r2SCAN+rVV10 run on Br4CsRb3 in Cmmm, No. 65 finished: stiffness coefficient c11 = 24.5 GPa, stiffness coefficient c12 = 3.4 GPa, stiffness coefficient c13 = 17.9 GPa, stiffness coefficient c22 = 38.8 GPa, stiffness coefficient c23 = 3.4 GPa, stiffness coefficient c33 = 24.0 GPa
DFT (r2SCAN) run on Gd3Y13O24 in C2 finished: vibrational Helmholtz free energy at 50 K = 58 meV atom⁻¹, vibrational Helmholtz free energy at 100 K = 57 meV atom⁻¹, vibrational Helmholtz free energy at 200 K = 48 meV atom⁻¹, vibrational Helmholtz free energy at 298 K = 31 meV atom⁻¹, vibrational Helmholtz free energy at 600 K = -60 meV atom⁻¹, vibrational Helmholtz free energy at 1000 K = -236 meV atom⁻¹